- SrZnP (Pnma, No. 62): DFT-r2SCAN cell volume V 292.9 Å³, number of formula units Z 4
- YNi2B3 (I4/mmm): DFT-r2SCAN cell volume (12 atoms) 134.5 Å³
- Sc2AlSe (R3m): DFT-r2SCAN unit cell volume (hexagonal axes, Z = 3) 257.0 Å³
- Sr2HfS4 (I4/mmm, No. 139): DFT-r2SCAN unit-cell volume (14 atoms) 361.0 Å³
- Pt3In7 (Im-3m, No. 229): DFT-r2SCAN volume of the conventional unit cell 861.9 Å³, number of atoms in the cell 40
- RbIrS2 (R-3m, No. 166): PET-MAD-S 1.6+D3(BJ) (machine-learned potential) cell volume V (hexagonal axes, 12 atoms) 248.8 Å³
- magnesium orthovanadate (Cmce, No. 64): DFT-HSE06 unit cell volume 572.2 Å³, number of formula units Z 4
- zincblende SiGe: PET-OMat-S (machine-learned potential) volume of the conventional unit cell 175.6 Å³, number of formula units Z 4
- cubic Laves phase HfNi2: mBEEF volume of the unit cell (24 atoms) 316.0 Å³, volume per atom 13.17 Å³
- groutite (HMnO2): MACE-MPA-0 (machine-learned potential) (remark: doubtful: the cell's symmetry or starting geometry may have kept it from a lower structure) unit cell volume 142.9 Å³, number of atoms in the cell 16
- beryllium (P63/mmc, No. 194): DFT-PBEsol unit cell volume (2 atoms) 15.68 Å³
- Sc4GaAlN6 (C2/m, No. 12): DFT-r2SCAN unit cell volume (24 atoms) 252.5 Å³
- Rb2AgAuTe2 (P-6m2, No. 187): DFT-PBEsol unit-cell volume (6 atoms) 198.7 Å³
- wurtzite magnesium oxide (P63mc, No. 186): DFT-PBEsol unit cell volume 47.33 Å³, number of formula units Z 2, volume per atom 11.83 Å³
- Hf3TiSe8 (C2/m, No. 12): PBE+D3(BJ) unit cell volume 561.1 Å³, number of formula units Z 2
- lanthanum oxytelluride (I4/mmm, No. 139): HSEsol conventional cell volume (10 atoms) 216.5 Å³, volume per atom 21.65 Å³
- La2AgGa3 (P3m1, No. 156): DFT-HSE06 cell volume V 144.5 Å³, number of formula units Z 1
- AgCd2GaO4 (P2/m, No. 10): MACE-MPA-0 (machine-learned potential) cell volume V (Z = 1) 104.2 Å³
- Ca2Bi2Te3SeBr2 (Cm, No. 8): DFT-PBEsol unit-cell volume (Z = 2) 674.5 Å³, volume per atom 33.73 Å³
- PtCu3Al4 (Im-3m, No. 229): OFR2 cell volume V 211.4 Å³, number of formula units Z 2, volume per atom 13.21 Å³
- Y2H2Te3Se (Pm, No. 6): PET-OMAD-S+D3(BJ) (machine-learned potential) (remark: doubtful: it relaxed to a cell whose proportions differ from the given one's by over 8%) unit cell volume (Z = 1) 199.4 Å³
- Li2InGaTe4 (I-42m): HSEsol volume of the unit cell 483.5 Å³, number of atoms in the cell 16, volume per atom 30.22 Å³
- GeSb2Se2Te2 (Imm2): SevenNet-l3i5 (machine-learned potential) unit cell volume 419.7 Å³, number of atoms in the cell 14
- NaMgSb (P4/nmm, No. 129): PET-MAD-S 1.6 (machine-learned potential) conventional cell volume (Z = 2) 163.2 Å³, volume per atom 27.20 Å³
- Cu24AsSe6S5 (P1, No. 1): DFT-r2SCAN unit-cell volume 574.9 Å³, number of atoms in the cell 36
- Cd4ZnSe2Te3 (Imm2, No. 44): Stillinger-Weber (force field) unit cell volume 604.8 Å³, number of formula units Z 2
- tetragonal strontium nickel tungstate: DFT-r2SCAN cell volume 244.2 Å³, number of formula units Z 2, volume per atom 12.21 Å³
- ZrVO4 (P2/c, No. 13): r2SCAN+rVV10 volume of the unit cell (12 atoms) 124.0 Å³
- chalcopyrite-type zinc germanium phosphide: DFT (LDA) unit cell volume 306.9 Å³, number of atoms in the cell 16, volume per atom 19.18 Å³
- BeHg3S4 (P-43m, No. 215): TPSS unit cell volume 185.6 Å³, number of atoms in the cell 8
- Ba3Au2H8 (I4/mmm): DFT-r2SCAN unit cell volume (Z = 2) 388.2 Å³
- Zr8Pt4Zn3Hg (Immm, No. 71): DFT-r2SCAN unit cell volume 597.5 Å³, number of atoms in the cell 32